Simulation summary

Mg5Ag4Zn [P4/mmm]; r2SCAN; resistivity times mean free path along worst axis 12.7 ×10⁻¹⁶ Ω m²
La4AgAuN [Cmcm]; r2SCAN; shear modulus 19.4 GPa; Young's modulus 52.9 GPa; Poisson ratio 0.36; density 7.45 g/cm³; hydrostatic bulk modulus 62.6 GPa; universal anisotropy index 0.56
TiTa4W [C2/m]; r2SCAN; absorption of a small sphere in water (400 to 700 nm) 16 μm²/μm³; absorption of a small sphere in water (700 to 1350 nm) 4.6 μm²/μm³
C16H10Fe4O12S4 [P-1]; r2SCAN+rVV10; energy above hull 272 meV/atom; cohesive energy 5.15 eV/atom; density 2.01 g/cm³
CsNiPO4·6H2O [F-43m]; r2SCAN+U; field gradient Vzz (Cs) 0.00 ×10²¹ V/m²; field gradient Vzz (Ni) 0.00 ×10²¹ V/m²; field gradient Vzz (H) 2.93 ×10²¹ V/m²; field gradient's asymmetry (H) 0.16; quadrupole coupling size (H) 0.202 MHz; highest NQR line (H) 0.160 MHz
CsCa2Cl5 [Immm]; r2SCAN+rVV10; distance to the next valence band 0.10 eV
V2Rh3 [Immm]; r2SCAN; elastic constant (C11) 432 GPa; elastic constant (C12) 213 GPa; elastic constant (C13) 114 GPa; elastic constant (C22) 372 GPa; elastic constant (C23) 218 GPa; elastic constant (C33) 390 GPa
Na2UZrN4 [P2/m]; r2SCAN; hole mass (at 5° from a) 0.74 m_e; hole mass (along b) 0.91 m_e; hole mass (at 5° from the normal to the ab plane) 3.5 m_e
LaSmCr2O8 [I-4m2]; r2SCAN+U shifted to the HSE06 gap (remark: 4f levels left out); calculated onset above band gap 0.17 eV; onset of direct absorption at 10 per μm 4.16 eV; direct absorption at 589 nm 0.00 per μm; efficiency of an ideal solar cell 0.5 μm thick by direct absorption 8.0 %
Li2CrS3 [C2/c]; r2SCAN; magnetisation 0.25 T; spin polarisation at Fermi level 80 %
GeVO4 (100) surface [I41md], O-terminated, with GeVO2 beneath, from the bulk band edges; r2SCAN+U; surface ionization energy 6.92 eV
CsBiCdBr6 [P312]; r2SCAN shifted to the HSE06 gap+SOC; refractive index at long wavelengths 1.95; electronic permittivity 3.79; refractive index at 589 nm 2.06; birefringence at long wavelengths 0.030; birefringence at 589 nm 0.045; Abbe number 10
Sn0.939Si0.061Se2 [P-3m1], substitutionally disordered alloy; HSE06; calculated band gap with spin-orbit coupling 1.17 eV; least direct gap at the points calculated 2.04 eV; calculated gap bowing 0.58 eV; bowing with spin-orbit coupling 0.36 eV
FeCo6Zn [P-6m2]; r2SCAN; field gradient Vzz (Fe) 0.34 ×10²¹ V/m²; field gradient's asymmetry (Fe) 0.00; field gradient Vzz (Zn) -0.19 ×10²¹ V/m²; field gradient's asymmetry (Zn) 0.00; quadrupole coupling size (Zn) 0.548 MHz; highest NQR line (Zn) 0.164 MHz
marcasite-type osmium diphosphide, at 600 K; r2SCAN; lattice thermal conductivity (a) 18 W/(m K); lattice thermal conductivity (b) 18 W/(m K); lattice thermal conductivity (c) 18 W/(m K)
SrGeBr4 [C2]; r2SCAN+rVV10; energy above hull 39 meV/atom; cohesive energy 3.44 eV/atom; density 3.97 g/cm³